Simulation summary

| Crystal | Space group | Functional | Result |
|---|---|---|---|
| CdSb₂Se | P6₃mc, hexagonal | r²SCAN+rVV10 | conventional cell volume (8 atoms) 247.9 Å³; volume per atom 30.99 Å³ |
| Ca₂Zn₂SiAs | P-6m2, hexagonal | r2SCAN | conventional cell volume 128.3 Å³; number of formula units Z 1; volume per atom 21.38 Å³ |